Computed values

Task: estimate the r²SCAN+rVV10 result for CsBaI₃ [No. 129].
Answer: unit cell volume 464.9 Å³ and number of formula units Z 2

Task: estimate the r2SCAN result for Pt₂CuGa₃ [No. 167].
Answer: unit cell volume (hexagonal axes, Z = 6) 595.1 Å³ and volume per atom 16.53 Å³

Task: estimate the PBEsol result for ordered InSb₀.₇₅As₀.₂₅ [No. 215].
Answer: unit cell volume (8 atoms) 264.3 Å³ and volume per atom 33.03 Å³

Q: What does PBE give for c-boron phosphide?
A: The unit cell volume (Z = 4) is 93.86 Å³ and the volume per atom is 11.73 Å³.